First-principles data

formula; space group; system; functional; remark; result; expt.
Sr9Sn3N2; P-3m1; -; r²SCAN; -; "ħω_p 1.88 eV; root mean square (RMS) electron velocity on the Fermi surface 2.94 ×10⁵ m/s; ρ·λ 47.0 ×10⁻¹⁶ Ω m²; lowest free-carrier plasma energy 1.76 eV; maximum plasma energy ħω_p 1.93 eV; ρ × λ (best axis) 44.0 ×10⁻¹⁶ Ω m²"; -
AgCdPS4; I-4; -; LDA; -; calculated minimum direct energy gap 2.236 eV; -
YTeF; P4/nmm; -; r²SCAN; -; mean atomic volume 25 A^3/atom; -
Mg8Pd2Ag; C2/m; -; r²SCAN; -; "palladium 4d occupation number per atom 9.7; occupied Pd 4d band center relative to the Fermi level -3.27 eV; silver 4d occupation number per atom 9.9; occupied Ag 4d band center relative to the Fermi level -5.29 eV"; -
Ag2MnSnS4; Pmn21; -; r²SCAN; -; "shear modulus G 14.3 GPa; Young's modulus (Y) 39.5 GPa; Poisson coefficient 0.38; ρ_calc 4.55 g/cc; hydrostatic bulk modulus 55.8 GPa; AU 0.39"; density 4.574 g/cm³ (agmantinite, orthorhombic, calculated from X-ray cell)
Ta2Cr4Si5; Ibam; -; r²SCAN; -; "tantalum 5d occupation number per atom 4.2; occupied Ta 5d band center relative to the Fermi level -3.16 eV; chromium 3d occupation number per atom 5.4; occupied Cr 3d band center relative to the Fermi level -2.37 eV; silicon 3p occupation number per atom 2.8; occupied Si 3p band center relative to the Fermi level -4.56 eV"; -
Tl5Br4I; I4/mmm; -; HSE06; -; calculated electronic band gap 2.5 eV; -
Tl2AgCu2F7; I4/mmm; -; r²SCAN+U; -; "thallium 6s occupation number per atom 1.8; mean energy of the filled thallium 6s states measured from the valence band edge -2.81 eV; thallium 6p occupation number per atom 0.5; mean energy of the filled thallium 6p states measured from the valence band edge -3.68 eV; silver 4d occupation number per atom 10; mean energy of the filled silver 4d states measured from the valence band edge -1.01 eV"; -
Sc2FeAuC; P4/mmm; at 4 GPa; r²SCAN; -; lowest optical phonon frequency at Γ (imaginary shown as negative) 67.08 cm^-1; -
MgMnTe2; P-4m2; -; HSE06; -; "calculated minimum direct energy gap 3.26 eV; ρ_calc 4.20 g/cc; decomposition energy (negative if stable) 0 meV per atom"; -
Cd2P3I; C2/c; -; r²SCAN; -; "clamped-ion dielectric permittivity ε(∞) 9.21; ε_ion 7.41; index of refraction (n) 3.03; birefringence 0.015; reflectivity below the band gap 0.254; electronic polarizability volume 25.4 Å³ per formula unit"; -
TeSe3O; P1; fluorine dopant on an oxygen site (F_O), site 1a: 0.77 0.61 0.89; r²SCAN+rVV10 with HSE06 band edges; further charges may be stable; "(+1/-1) CTL above the VBM 0.94 eV; (+1/-1) CTL below the CBM 0.90 eV"; -
Ta4VRu3; P4/mmm; Mössbauer signal from 99Ru nuclei; r²SCAN; -; mean isomer shift δ with respect to metallic ruthenium 0.03 mm/s; -
Sc3GaAlN5; I4mm; -; r²SCAN+rVV10; doubtful: it includes the strain energy of another functional's geometry; enthalpy of formation -1.6 eV/atom; -
R-3m Sb(0001)/Fd-3m Bi2Ir2O7(111); -; -; r²SCAN+rVV10; -; "work of separation 0.98 J/m²; minimum atom–atom distance between film and substrate 2.59 angstrom; contact potential difference 0.17 eV"; -
Ti3Cu4; I4/mmm; -; r²SCAN; -; N(EF) 0.35 per eV per atom; -
Th3Co3Sb4; I-43d; -; r²SCAN; -; total DOS at the Fermi energy calculated with SOC 0.85 per eV per atom; -
Fe5PtPdNi; Amm2; +1% (001) biaxial strain, out-of-plane dimension fixed; PBEsol; -; calculated electronic band gap 0.0 eV; -
CrTi6O12; P-1; -; r²SCAN+U shifted to the HSE06 gap; -; "RI at 589 nm (close to the ab-plane normal) 2.12; refractive index at 589 nm in a direction 36° from the b axis 2.33; index of refraction at 45° to the a-axis for a wavelength of 589 nm 2.35"; -
ZnBeTe2; Cm; temperature: 600 K; r²SCAN+rVV10; -; "κL along a in a single 100 nm grain 3.6 W/(m·K); lattice thermal conductivity κL of an individual 100 nm crystallite along the b axis 4.8 W/(m·K); intragranular κ_lat along the c axis (grain size 100 nm) 3.6 W/(m·K)"; -
MgRu2Sn; P4/mmm; -; r²SCAN; -; total DOS at the Fermi energy calculated with SOC 0.96 per eV per atom; -
Li2ZnGa; F-43m; -; r²SCAN; -; "Fermi-level DOS projected onto Zn 3d orbitals (per eV per Zn atom) 0.011; Fermi-level DOS projected onto Ga 4s orbitals (per eV per Ga atom) 0.030; Fermi-level DOS projected onto Ga 4p orbitals (per eV per Ga atom) 0.63"; -
Cd4Al6O12Te; I-43m; -; HSE06; -; "calculated minimum direct energy gap 3.88 eV; ρ_calc 4.27 g/cc; decomposition energy (negative if stable) -50 meV per atom"; -
Y5SbP4; R-3m; -; HSE06; -; calculated electronic band gap 0.0 eV; -
Mg6IrRh2; P-3m1; -; r²SCAN; -; "lattice parameter a 4.491 angstrom; lattice constant c 8.505 angstrom; ρ_calc 6.078 g/cc; average nearest-neighbor distance 2.646 angstrom"; -
Mg3HgS4; Pmn2_1; vacant sulfur site (Va_S), Wyckoff site 4b, x = 0.24, y = 0.34, z = 0.13; r²SCAN with HSE06 band edges; further charges may be stable; "ZPL (e⁻ capture at q = +1) 2.05 eV; lattice relaxation energy for electron capture by the +1 charge state 1.26 eV; average vibrational quantum for electron capture by a centre of charge +1 18 meV; lower bound on the HR factor for electron capture at charge +1 69.8; classical activation energy for non-radiative electron capture by a centre of charge +1 0.12 eV; Eem (radiative e⁻ capture, initial charge +1) 0.79 eV"; -
Mg6ZrTe8; Fm-3m; -; PBEsol; without LO-TO splitting; ω_max(Γ) 273 cm^-1; -
CaY2Cu; P4/mmm; (110) face, 4.9-Å-thick slab; HSE06; -; calculated electronic band gap 0.0 eV; -
YIrSbO; P4/nmm; -; r²SCAN; -; "Fermi-level DOS projected onto Y 4d orbitals (per eV per Y atom) 0.17; Fermi-level DOS projected onto Ir 5d orbitals (per eV per Ir atom) 0.40; Fermi-level DOS projected onto Sb 5s orbitals (per eV per Sb atom) 0.007; Fermi-level DOS projected onto Sb 5p orbitals (per eV per Sb atom) 0.39; Fermi-level DOS projected onto O 2p orbitals (per eV per O atom) 0.046"; -
TiRuNiAl; F-43m; manganese dopant on a nickel site (Mn_Ni), 1 of 8 replaced; rev-vdW-DF2; -; D(E) averaged from about 0.4 eV below to about 0.4 eV above EF 0.594 states/eV per atom; -
CsLaMnCl6; P312; -; r²SCAN+U+rVV10; -; Mn magnetic moment 4.51 μB; -
FeC6Si2N6; P-3m1; -; HSE06; -; calculated minimum direct energy gap 4.418 eV; -